DFT results

Compound	Space group	Functional	Remark	Piezoelectric tensor component e11 [C m⁻²]	Piezoelectric tensor component e12 [C m⁻²]	Piezoelectric tensor component e13 [C m⁻²]	Piezoelectric tensor component e15 [C m⁻²]	Piezoelectric tensor component e24 [C m⁻²]	Piezoelectric tensor component e26 [C m⁻²]
NH4BAsO4F	Cc	r2SCAN+rVV10 and r2SCAN	signs depend on the cell's orientation	0.03	0.07	0.05	-0.01	0.01	0.15